{"compound": "Tl2Ca2Se3", "space_group": "R-3m", "method": "DFT-PBE", "formation energy from the elements [eV atom⁻¹]": -1.31}
{"compound": "Pd2Cu", "space_group": "I4/mmm, #139", "method": "DFT-r2SCAN", "atomic volume [Å³/atom]": 13.8}